First-principles data

Calculations on C on Si's site next to interstitial H in β-Si3N4 [P63/m] with HSE06 yield a magnetic moment (q = +1) of 0 Bohr magnetons, a magnetic moment (q = -1) of 0 Bohr magnetons and a magnetic moment (q = -3) of 0 Bohr magnetons.
With PBEsol, we obtain for a neutral scandium-site vacancy (V<sub>Sc</sub>) (site 2 of 2) in MgSc<sub>2</sub>TaN<sub>4</sub> [P2/m] (32-atom cell, from the pure elements) a formation energy E<sub>f</sub> of 5.80 eV.
With r2SCAN, we obtain for the (10-1) surface of V7Mn6Fe2 [P2/m] an E<sub>surf</sub> of 2.14 J m⁻².
With r2SCAN, we obtain for ZrIrIn [Pnma] an In quadrupolar coupling constant C<sub>Q</sub> (absolute value) of 169 MHz and a highest ν<sub>NQR</sub>(In) of 26.0 MHz.
With HSE06 + spin-orbit coupling, we obtain for conduction-band electrons in Nb<sub>2</sub>Rh<sub>2</sub>InSb [I-42d] a thermopower at 300 K for a doping level of 1e+18 cm⁻³ of -446 μV/K, a thermopower at 300 K for a doping level of 1e+19 cm⁻³ of -257 μV/K, a thermopower at 300 K for a doping level of 1e+20 cm⁻³ of -102 μV/K and a thermopower at 300 K for a doping level of 1e+21 cm⁻³ of -28 μV/K.
With r2SCAN, we obtain for Ca<sub>2</sub>Ir<sub>2</sub>Sn<sub>3</sub> [C2/m] an interband imaginary permittivity ε″ at 0.5 eV of 39, an interband imaginary permittivity ε″ at 0.75 eV of 23, an interband imaginary permittivity ε″ at 1 eV of 18, an interband imaginary permittivity ε″ at 1.25 eV of 17, an interband imaginary permittivity ε″ at 1.5 eV of 15 and an interband imaginary permittivity ε″ at 2 eV of 15.
Calculations on KPb<sub>2</sub>LaSe<sub>4</sub> [P2/m] with HSE06 yield a computed direct gap E<sub>g</sub>^dir of 1.85 eV, a computed band gap including spin-orbit coupling of 1.34 eV and a computed min. direct gap (incl. SOC) of 1.34 eV.
Calculations on Ga<sub>3</sub>In<sub>2</sub>Bi<sub>5</sub> [I-4m2] (+2.4% biaxial strain in the (100) plane, other dimensions held) with HSE12 yield a computed VBM–CBM gap of 0.00 eV.
Calculations on BaMgAgAl<sub>2</sub> [Imm2] with r2SCAN yield an unscreened plasma frequency of 4.28 eV, a root-mean-square Fermi velocity of 6.16 ×10⁵ m/s, a ρ<sub>0λ</sub> product of 18.7 ×10⁻¹⁶ Ω m², a minimum unscreened plasma frequency of 4.03 eV, a highest plasma frequency ω<sub>p</sub> in any direction of 4.54 eV and a product of bulk resistivity and mean free path (ρ<sub>0λ</sub>) along the optimal axis of 18.3 ×10⁻¹⁶ Ω m².
With r2SCAN shifted to the HSE06 gap, we obtain for Sr<sub>2</sub>PtRhO<sub>6</sub> [C2/m] a zero-frequency electronic refractive index of 3.37, an ε<sub>inf</sub> of 11.4, a real refractive index (589 nm) of 4.22, a birefringence Δn at long wavelengths of 0.486, a birefringence (λ = 589 nm) of 0.714 and a photon energy hν at the 1 per micron onset of direct absorption of 1.48 eV.
With r2SCAN+rVV10, we obtain for VP(10-10) [P6<sub>3</sub>/mmc]/W(100) [Im-3m] a work of separation (WoS) of 4.30 J m⁻², a shortest interatomic distance across the interface of 2.37 Å and a CPD of 0.629 eV.
Calculations on La2PtAg3 [Pmm2] with r2SCAN yield a La 5d orbital occupancy per atom of 2.2, a normalized first moment of the occupied La 5d projected density of states about E<sub>F</sub> of -2.40 eV, a La 4f orbital occupancy per atom of 0.2, a normalized first moment of the occupied La 4f projected density of states about E<sub>F</sub> of -2.17 eV, a Pt 5d orbital occupancy per atom of 9.0 and a normalized first moment of the occupied Pt 5d projected density of states about E<sub>F</sub> of -3.01 eV.
Calculations on PdInNiSn2 [P3m1] with PBEsol yield a bulk modulus B of 101 GPa.
With HSE06, we obtain for NaTlRuF6 [P312] a computed VBM–CBM gap of 2.33 eV.
Calculations on CaSb<sub>2</sub>F<sub>12</sub> [C2] with r2SCAN and r2SCAN+rVV10 (remark: signs depend on the cell's orientation) yield a purely electronic Pockels coefficient r61 of -0.15 pm/V, a purely electronic Pockels coefficient r22 of 0.15 pm/V, a purely electronic Pockels coefficient r12 of -0.15 pm/V, a purely electronic Pockels coefficient r41 of 0.00 pm/V, a purely electronic Pockels coefficient r52 of 0.00 pm/V and a purely electronic Pockels coefficient r32 of 0.00 pm/V.
Calculations on SrRh4Sn2 [P42/mnm] with r2SCAN yield an average Sr Bader charge of 1.36 e, an average Rh Bader charge of -0.49 e and an average Sn Bader charge of 0.29 e.
Calculations on CsInSe<sub>2</sub> [C2/c] with r2SCAN+rVV10 yield a K/G of 2.42, a compressional wave velocity of 2.79 km s⁻¹, a transverse sound velocity of 1.44 km s⁻¹, an average sound velocity of 1.61 km s⁻¹, a Debye temperature of 146 K and a glass limit of κ<sub>lat</sub> of 0.29 W/(m K).
Calculations on Co<sub>2</sub>Si [Pnma] with r2SCAN yield a % change in a per 1% change in cell volume of 0.44, a percent change in lattice parameter b per 1% change in volume of 0.27 and a percentage lattice strain Δc/c at 1% volume dilatation of 0.29.
With r2SCAN, we obtain for HfAg<sub>4</sub> [I4/m] a DOS(E<sub>F</sub>) of 0.23 per eV per atom.
Calculations on ScMgCu<sub>2</sub> [P4/mmm] with r2SCAN yield an orbital-resolved DOS at E<sub>F</sub> for Sc 3d (eV⁻¹ per Sc atom) of 0.92 and an orbital-resolved DOS at E<sub>F</sub> for Cu 3d (eV⁻¹ per Cu atom) of 0.092.
Calculations on AsS<sub>2</sub> [Pa-3] with r2SCAN+D3(BJ) yield an E<sub>f</sub> of 0.17 eV atom⁻¹.
With r2SCAN+rVV10, we obtain for C<sub>24</sub>H<sub>38</sub>N<sub>2</sub>O<sub>4</sub> [P-1] an average C Bader charge of 0.17 e, an average H Bader charge of 0.09 e, an average O Bader charge of -1.28 e and an average N Bader charge of -1.13 e.
With r2SCAN, we obtain for CoPt<sub>15</sub>Zn<sub>4</sub> [P4/mmm] an abs(m<sub>spin</sub>) on Co (SOC) of 2.32 Bohr magnetons.
With rMS-RPBEl, we obtain for BeCdSeTe [Pmm2] (+1% uniaxial strain along [001]) a mean atomic volume of 26.0 Å³/atom.
With HSE06, we obtain for BaSnSiS<sub>4</sub> [P2<sub>1</sub>/m] a computed VBM–CBM gap of 2.46 eV.
With r2SCAN, we obtain for Sc2Pt on SiGe(001) an areal energy density of the interface of -0.08 J m⁻².
Calculations on GaGeAsSe [P3m1] with r2SCAN and r2SCAN+rVV10 yield a largest linear electro-optic coefficient of 2.36 pm/V, a (n³r)_max of 59.7 pm/V and a max. EO figure of merit n³r/ε<sub>r</sub> (ε<sub>r</sub> parallel to the field) of 6.32 pm/V.
With r2SCAN, we obtain for WNiB [Pnma] a single-crystal elastic constant C11 of 518 GPa, a single-crystal elastic constant C12 of 270 GPa, a single-crystal elastic constant C13 of 205 GPa, a single-crystal elastic constant C22 of 507 GPa, a single-crystal elastic constant C23 of 239 GPa and a single-crystal elastic constant C33 of 568 GPa.
Calculations on MnP<sub>4</sub>O<sub>12</sub> [P2<sub>1</sub>] with r2SCAN+U yield an electron density-of-states effective mass of 6.7 mₑ, an effective conduction band density of states (300 K) of 4.4e+20 per cm³, a splitting between the lowest CB and the next like-spin CB of 0.00 eV, an absolute energy difference between the majority- and minority-spin conduction band edges of 0.94 eV, a hole mass of 29 mₑ and a density-of-states mass m<sub>d</sub>* for holes of 12 mₑ.
Calculations on Tl2U3S8 [C2/m] with r2SCAN+rVV10 yield a net spin magnetic moment including spin–orbit interaction of 1.84 μB per formula unit.
With HSE06, we obtain for CsRbLi<sub>2</sub>SnSe<sub>4</sub> [P2] a density ρ of 3.886 g/cm3, an average nearest-neighbour interatomic distance of 2.813 Å, a length of lattice vector a of 6.364 Å, a unit-cell parameter b of 6.336 Å, a lattice parameter c of 7.661 Å and a conventional-cell β of 112.7 deg.
Calculations on Ag6TaF12 [R-3] with r2SCAN yield an unscreened plasma frequency of 0.38 eV, a root-mean-square Fermi velocity of 0.53 ×10⁵ m/s, a ρ<sub>0λ</sub> product of 198 ×10⁻¹⁶ Ω m², a minimum unscreened plasma frequency of 0.25 eV, a highest plasma frequency ω<sub>p</sub> in any direction of 0.43 eV and a product of bulk resistivity and mean free path (ρ<sub>0λ</sub>) along the optimal axis of 155 ×10⁻¹⁶ Ω m².